Bi3AlO6 (Cmc21)
functional: HSE06
HSE06 Fermi surface complexity factor for electrons: 1.4
smallest principal electron effective mass (HSE06): 0.77 m0
me* (HSE06, heaviest direction): 4.64 m0
min[E_CB2(k) − E_CB1(k)] for k near the CBM (HSE06): 0.30 eV
assured HSE06 conduction-band complexity factor: 1.4
assured m*_DOS,e (HSE06): 1.65 m0

ordered Sn₀.₁₂₅Ge₀.₈₇₅Te (R3m, rhombohedral)
functional: HSE06
HSE06 Fermi surface complexity factor for electrons: 1.7
smallest principal electron effective mass (HSE06): 0.12 m0
me* (HSE06, heaviest direction): 0.42 m0
min[E_CB2(k) − E_CB1(k)] for k near the CBM (HSE06): 0.02 eV
assured HSE06 conduction-band complexity factor: 1.7
assured m*_DOS,e (HSE06): 0.32 m0

barium tin oxide (BaSn₂O₅) (Cmce, orthorhombic)
functional: HSE06
HSE06 Fermi surface complexity factor for electrons: 1
smallest principal electron effective mass (HSE06): 0.28 m0
me* (HSE06, heaviest direction): 0.37 m0
min[E_CB2(k) − E_CB1(k)] for k near the CBM (HSE06): 0.75 eV
assured HSE06 conduction-band complexity factor: 1
assured m*_DOS,e (HSE06): 0.30 m0